First-principles data

| formula | space group | method | remark | result |
|---|---|---|---|---|
| Cs2IrF6 | Fm-3m | vdW-DF-C09 | another spin order may be lower | net moment 1.00 μB/formula unit |
| Sn2Co2CuAg3 | No. 38 | r²SCAN | another spin order may be lower | magnetic moment 3.25 μB per formula unit |
| KCsTeSe2 | No. 36 | r²SCAN | - | net moment per formula unit 0.00 μB |
| Ba3MnAs3 | Cmce | r2SCAN+rVV10 | - | net moment per formula unit 4.00 μB |
| ZnMgSe2 | No. 115 | r2SCAN+rVV10 | - | net moment per formula unit 0.00 μB |
| W3SiN5 | P312 | r²SCAN | - | magnetic moment per formula unit 0.00 μB |
| PtNiF6 | No. 149 | r²SCAN | another spin order may be lower | magnetic moment 2.0 μB per formula unit |
| Pb3Mg | No. 221 | GGA-PBEsol | - | total magnetic moment 0.00 μB/formula unit |